Fe0.53Co0.33Y0.14 glass; DFT (r2SCAN) (remark: a learned potential made the glass); harmonic heat capacity (100 K) 0.240 J/(g K); harmonic heat capacity (150 K) 0.313 J/(g K); harmonic heat capacity (200 K) 0.348 J/(g K); harmonic heat capacity (250 K) 0.367 J/(g K); harmonic heat capacity (300 K) 0.378 J/(g K); harmonic heat capacity (400 K) 0.389 J/(g K)
non-crystalline Si-La-O (cation ratio Si:La = 89:11); r²SCAN+rVV10 (remark: a learned potential made the glass); harmonic heat capacity (500 K) 0.820 J/(g K); harmonic heat capacity (600 K) 0.872 J/(g K)
amorphous Mo70Co30; DFT (r2SCAN) (remark: a learned potential made the glass; some cells are partly ordered); harmonic heat capacity (100 K) 0.183 J/(g K); harmonic heat capacity (150 K) 0.234 J/(g K); harmonic heat capacity (200 K) 0.257 J/(g K); harmonic heat capacity (250 K) 0.269 J/(g K); harmonic heat capacity (300 K) 0.277 J/(g K); harmonic heat capacity (400 K) 0.284 J/(g K)
amorphous Hf0.44Ta0.29Al0.22Sc0.05O2.01; r²SCAN+rVV10 (remark: a learned potential made the glass); harmonic heat capacity (100 K) 0.128 J/(g K); harmonic heat capacity (150 K) 0.193 J/(g K); harmonic heat capacity (200 K) 0.247 J/(g K); harmonic heat capacity (250 K) 0.288 J/(g K); harmonic heat capacity (300 K) 0.319 J/(g K); harmonic heat capacity (400 K) 0.360 J/(g K)
amorphous Ge0.08Te0.4Se0.52; r²SCAN+rVV10 (remark: a learned potential made the glass); harmonic heat capacity (500 K) 0.251 J/(g K); harmonic heat capacity (600 K) 0.252 J/(g K)
amorphous PbO–Bi2O3–Al2O3–SiO2 (20.3 mol% PbO, 5.2 mol% Bi2O3, 4.9 mol% Al2O3, 69.6 mol% SiO2); r²SCAN+rVV10 (remark: a learned potential made the glass); harmonic heat capacity (500 K) 0.531 J/(g K); harmonic heat capacity (600 K) 0.560 J/(g K)
amorphous In6Se94; r²SCAN+rVV10 (remark: a learned potential made the glass); harmonic heat capacity (100 K) 0.226 J/(g K); harmonic heat capacity (150 K) 0.262 J/(g K); harmonic heat capacity (200 K) 0.280 J/(g K); harmonic heat capacity (250 K) 0.289 J/(g K); harmonic heat capacity (300 K) 0.294 J/(g K); harmonic heat capacity (400 K) 0.300 J/(g K)
amorphous Hf0.76Sc0.14Ta0.1O1.98; r²SCAN+rVV10 (remark: a learned potential made the glass); harmonic heat capacity (500 K) 0.346 J/(g K); harmonic heat capacity (600 K) 0.357 J/(g K)